DFT results

Crystal & Symmetry & System & Method & Effective volume of one added magnesium atom [Å^3] & M_tot(host cell + one Mg atom) − M_tot(host cell) [μ_B] \\
\hline
In4As3P & Pmm2 & interstitial Mg & r2SCAN+rVV10 & 30.7 & 0.00 \\